DFT results

compound  space group  system  functional  remark  result
amorphous Fe55Y20B13Si12  -  -  r²SCAN  a learned potential made the glass  mass density ρ_m 5.93 g/cm³
Ca2Al3O5(OH)3  #64  -  r²SCAN  -  rms displacement u_rms of O along [100] at T = 298 K 0.090 Å; root mean square displacement (RMSD) of O along the crystallographic b axis at 298 K 0.092 Å; 298 K rms displacement ⟨u_c²⟩^(1/2) of oxygen atoms 0.093 Å; rms displacement u_rms of H along [100] at T = 298 K 0.175 Å; root mean square displacement (RMSD) of H along the crystallographic b axis at 298 K 0.191 Å; 298 K rms displacement ⟨u_c²⟩^(1/2) of hydrogen atoms 0.145 Å
Ti4Mo2Si3C3  C2/c  -  r²SCAN  -  imaginary part of the interband dielectric function at 3 eV 16; imaginary part of the interband dielectric function at 5 eV 13
SrPd3Zn9  #12  -  r²SCAN  -  electric field gradient V_zz at Sr 4.28 ×10²¹ V/m²; EFG asymmetry parameter η at the Sr site 0.52; Sr quadrupolar coupling constant C_Q (absolute value) 31.6 MHz; highest nuclear quadrupole resonance frequency of strontium 5.15 MHz
MnPt6In  #225  -  r²SCAN  -  rigidity modulus 73.1 GPa; Young's modulus of elasticity 197 GPa; Poisson's ratio ν 0.35; crystallographic density D_x 17.8 g/cm³; bulk modulus under hydrostatic loading 220 GPa; universal elastic anisotropy (A_U) 0.39
CoP2O7  #2  -  r2SCAN+U  Some of its fitted couplings may be false, so none of these values can be relied on  Néel temperature 8.7 K; MFA critical temperature T_c 12 K; Weiss temperature 2.2 K; bandwidth of spin-wave excitations 11 meV; largest spin-wave velocity 2.8 km s⁻¹; lowest magnon velocity 0.97 km s⁻¹
SrAgSi  P-6m2  -  r²SCAN  -  plasma frequency 4.68 eV; RMS Fermi velocity 6.05 ×10⁵ m/s; ρ_0λ product 15.2 ×10⁻¹⁶ Ω m²; min. plasma freq. 3.27 eV; largest principal plasma frequency 5.24 eV; resistivity × MFP along the best axis 13.7 ×10⁻¹⁶ Ω m²
I-42d AgInS2(101) on R3m InSe(0001)  -  -  r2SCAN+rVV10  -  separation work 0.24 J m⁻²; shortest film–substrate distance 3.18 Å; interfacial dipole 0.21 eV
YPt2CuSi2  #164  -  r²SCAN  -  unscreened Drude plasma energy 6.06 eV; minimum unscreened plasma energy over polarizations 3.20 eV; lowest plasmon frequency 18.01 eV; LSPR quality factor −ε′/ε″ (λ = 633 nm) 0.35; solar absorptivity of the opaque material 38 %; visible light transmittance of a 10 nm film 41 %
SrMnO3  #221  -  r2SCAN with spin–orbit coupling  -  magnetocrystalline anisotropy constant 0.00 MJ/m³; E_MCA 0.00 meV per magnetic atom
LaBiO4  #14  -  r²SCAN  -  F_vib(50 K) 55 meV/atom; F_vib(100 K) 53 meV/atom; F_vib(200 K) 41 meV/atom; F_vib(298 K) 21 meV/atom; F_vib(600 K) -79 meV/atom; F_vib(1000 K) -269 meV/atom
K2Mn(SO4)2·2H2O  #2  -  r2SCAN+U  -  3p orbital population per K atom (occupied states) 6.0; mean energy of the filled potassium 3p states measured from the valence band edge -11.99 eV; 3d orbital population per Mn atom (occupied states) 5.2; mean energy of the filled manganese 3d states measured from the valence band edge -1.93 eV; 1s orbital population per H atom (occupied states) 0.4; mean energy of the filled hydrogen 1s states measured from the valence band edge -8.34 eV
MgIn2S4  #91  -  r²SCAN  -  formation energy per atom -1.0 eV atom⁻¹
Nb4W5Mo  #123  -  r²SCAN  -  bulk modulus B_0 255 GPa
CoZnIn  #47  -  r²SCAN  -  imaginary part of the interband dielectric function at 0.5 eV 20; imaginary part of the interband dielectric function at 0.75 eV 30; imaginary part of the interband dielectric function at 1 eV 46; imaginary part of the interband dielectric function at 1.25 eV 48; imaginary part of the interband dielectric function at 1.5 eV 39; imaginary part of the interband dielectric function at 2 eV 19
Ba2MgMoO6  #225  -  WC  -  formation energy per atom -2.7 eV atom⁻¹
Te0.933O0.067  P3121  random alloy  HSE  The cell didn't keep the structure that is given, since its atoms moved up to 0.9 Å from their sites, so its values are those of a distorted form  calculated band gap 0.6 eV
AgScS2  #160  -  r²SCAN  -  C11 112 GPa; C12 42.7 GPa; C13 51.1 GPa; C33 156 GPa; C44 10.6 GPa; C14 -4.9 GPa
K3CeTb2S6  C2/m  -  r2SCAN+rVV10  4f levels left out  calculated band gap 0.7 eV
GaS(0001)/MgO2H2(0001)  -  -  r2SCAN+rVV10 with HSE06 band edges  -  ΔE_v (film relative to the substrate) -0.451 eV; ΔE_c (film relative to the substrate) -4.72 eV
Fd-3m Ti2C(110) on R-3m RbLuSe2(10-14)  -  -  r2SCAN+rVV10  -  shortest film–substrate distance 2.35 Å; interfacial dipole 0.95 eV
HfTa2Nb  Immm  -  r²SCAN  -  energy width ΔE of the hyperbolic window 0.00 eV; ⟨ε_2^inter⟩ (800–2500 nm) 42
AgCuGa2O4  P-6m2  -3.6% biaxial strain in the (0001) plane  DFT-LDA  -  lowest zone-centre optic mode frequency (negative when imaginary) 37.01 cm-1
Cs2NaPuBr6  #225  -  r2SCAN+U  -  formation energy per atom -2.0 eV atom⁻¹
BaAg2Se2  #164  -  r2SCAN with spin–orbit coupling  The undoped crystal's own electrons and holes change the coefficient by 10 μV/K or more up to 10¹⁸ per cm³ at 900 K, and the second set's often at heavier doping and lower temperature too. Those values hang on the gap, and on giving electrons and holes the same relaxation time. r2SCAN usually makes a gap too narrow. HSE06 gives these bands a gap of 1.50 eV  600 K conductivity-to-relaxation-time ratio (undoped) 0.00012 ×10¹⁸ per Ω m s; 900 K conductivity-to-relaxation-time ratio (undoped) 0.0074 ×10¹⁸ per Ω m s
Cd4ZnS5  #160  F on the S site, Wyckoff site 3a, x = 0, y = 0, z = 0.65  r2SCAN with HSE06 band edges  further charges may be stable  trap level E_t − E_v (1+/1−) 2.01 eV; trap depth E_c − E_t (1+/1−) 0.19 eV
CaH2PbO2Br2 (010)  #8  d_slab = 5.8 Å  r²SCAN  -  film thickness measured between the outermost atomic centers 7.486 Å; shortest interatomic contact 0.961 Å
karrooite (MgTi2O5)  Cmcm  Cl on O's site, site 8f at 0 0.05 0.11  r2SCAN with HSE06 band edges  further charges may be stable  trap level E_t − E_v (1+/0) 3.97 eV; trap depth E_c − E_t (1+/0) 0.52 eV
Sb2SiTe4  #166  electrons in the conduction band  r2SCAN with spin–orbit coupling  The undoped crystal's own electrons and holes change the coefficient by 10 μV/K or more up to 10¹⁹ per cm³ at 300 K, up to 10²⁰ at 600 K and up to 10²⁰ at 900 K, and the second set's often at heavier doping and lower temperature too. Those values, of which some even have their sign reversed, hang on the gap, and on giving electrons and holes the same relaxation time. r2SCAN usually makes a gap too narrow. HSE06 gives these bands a gap of 0.13 eV  thermopower at 600 K for a doping level of 1e+18 cm⁻³ 62 uV/K; thermopower at 600 K for a doping level of 1e+20 cm⁻³ -156 uV/K; thermopower at 600 K for a doping level of 1e+21 cm⁻³ -109 uV/K
Rb2Mg3HgF12  R-3m  -  r²SCAN  -  Mg quadrupolar coupling constant C_Q (absolute value) 12.4 MHz; highest nuclear quadrupole resonance frequency of magnesium 3.66 MHz
ScInS3  #36  -  r2SCAN+rVV10  -  rigidity modulus 19.7 GPa; Young's modulus of elasticity 50.7 GPa; Poisson's ratio ν 0.29; crystallographic density D_x 3.65 g/cm³; bulk modulus under hydrostatic loading 34.9 GPa; universal elastic anisotropy (A_U) 2.5
Rb2NaBiF6  #14  -  r²SCAN  -  net magnetization 0.0 μB/atom